Formula & Space group & System & Method & Remark & Result \\
\hline
monoclinic C4H6N4O & P2_1/c & - & r2SCAN+rVV10 & - & bandgap pressure coefficient αP -67.3 meV/GPa; theoretical V(dE_g/dV) 1.38 eV; theoretical dE_g^dir/d ln V 1.00 eV; K 20.5 GPa \\
triclinic K2Mn(SO4)2·2H2O & P-1 & - & HSE06+D3 & D3 may have made this false & m_spin(Mn) 4.28 Bohr magnetons \\
orthorhombic NbP2Ta & Pmm2 & - & PET-MAD-S 1.6 (machine-learned potential) & - & lowest zone-center optical phonon frequency (negative if imaginary) 73.67 cm⁻¹ \\
β-Cu2HgI4 & I-42m & - & r2SCAN and r2SCAN+rVV10 & signs depend on the cell's orientation & r41 (ionic) 5.25 pm/V; r63 (ionic) 4.39 pm/V \\
cubic GaLiNiZr & F-43m & 300 K & r²SCAN & - & median free path of the heat carriers 37 nm; median heat-carrier speed 2.6 km/s; median phonon lifetime (heat-carrying modes) 17 ps \\
orthorhombic H8KN3 & C222_1 & neutral potassium vacancy defect, 48 atoms per supercell & r2SCAN+D3(BJ) & - & total magnetization of the cell 1 Bohr magnetons; maximum atom-resolved spin moment 0.096 Bohr magnetons \\
orthorhombic CaMgSn & Pnma & electron transport & r2SCAN + SOC & The undoped crystal's own electrons and holes change the coefficient by 10 μV/K or more up to 10²⁰ per cm³ at 300 K, up to 10²⁰ at 600 K and up to 10²⁰ at 900 K, and the second set's often at heavier doping and lower temperature too. Those values hang on the overlap, and on giving electrons and holes the same relaxation time. r2SCAN can close a real gap. HSE06 gives these bands no gap & thermopower at 300 K for a doping level of 1e+18 cm⁻³ -35 μV/K; thermopower at 300 K for a doping level of 1e+19 cm⁻³ -40 μV/K; thermopower at 300 K for a doping level of 1e+20 cm⁻³ -69 μV/K; thermopower at 300 K for a doping level of 1e+21 cm⁻³ -48 μV/K \\
cubic H6IrMgNa & P-43m & - & r²SCAN & - & cohesive energy with SOC 3.05 eV per atom \\